Within HSE06, BaCrO4 in Cmcm, #63 is found to have a unit-cell volume of 433.1 Å³ and a number of atoms in the cell of 24. Within PBE, MAX-phase Ti2CGe is found to have a unit-cell volume of 107.6 Å³ and a number of atoms in the cell of 8. Ti15IrO32 in C2, #5 was studied in r2SCAN+U, where its unit-cell volume (96 atoms) equals 1105 Å³. Within MACE-MPA-0+D3(BJ) (machine-learned potential), Hf2SiGeO8 in I-4m2, #119 is found to have a unit-cell volume of 270.7 Å³ and a number of formula units Z of 2. Within PBEsol, UTi2O6 in C2/m, #12 is found to have a unit-cell volume of 218.1 Å³, a number of atoms in the cell of 18 and a volume per atom of 12.12 Å³. Within r2SCAN+rVV10, Mg3NTe2 in P4/nmm, #129 is found to have a unit-cell volume (Z = 12) of 1556 Å³ and a volume per atom of 21.61 Å³. InAlN2 in P3m1, #156 was studied in rSCAN, where its unit-cell volume equals 51.59 Å³, its number of atoms in the cell equals 4 and its volume per atom equals 12.90 Å³. DyAl in Pm-3m was studied in MACE-MPA-0 (machine-learned potential), where its unit-cell volume equals 47.22 Å³ and its number of formula units Z equals 1. Within PBEsol, Ga2TeS in R-3m, #166 is found to have a unit-cell volume (hexagonal axes, 12 atoms) of 250.1 Å³. Within r2SCAN-L, AuGaO2 in P63/mmc is found to have a unit-cell volume (Z = 2) of 98.22 Å³. Pb2Bi2Po2S3 in P-3m1 was studied in optB86b-vdW, where its unit-cell volume equals 269.9 Å³ and its number of atoms in the cell equals 9. Within r2SCAN, CrGa4Ge in C2/m is found to have a unit-cell volume of 2645 Å³ and a number of atoms in the cell of 144. WTiO4 in Cmmm was studied in LDA, where its unit-cell volume (12 atoms) equals 126.1 Å³. Within optB88-vdW, AlB3N2Sb2 in Pmm2, #25 is found to have a unit-cell volume (8 atoms) of 125.1 Å³ and a volume per atom of 15.63 Å³. Cd4SeTe3 in P-4m2, #115 was studied in PBEsol, where its unit-cell volume equals 260.6 Å³ and its number of formula units Z equals 1. Within PBE, Al4Sb3As in Amm2, #38 is found to have a unit-cell volume (16 atoms) of 456.1 Å³.